First-principles data

Compound; Symmetry; Method; Result
Fr2H6Sn; P-3m1; HSE06; "cell volume V 175.0 Å³; number of atoms in the cell 9; volume per atom 19.44 Å³"
Mg5SeS4; I4/mmm; r²SCAN; "cell volume 364.0 Å³; number of formula units Z 2; volume per atom 18.20 Å³"
TiV3O8; P2/m; PET-OMat-S (machine-learned potential); cell volume (12 atoms) 124.8 Å³
KAg3SnSe4; P-43m; r2SCAN+D3(BJ)-ATM; unit cell volume (Z = 1) 282.9 Å³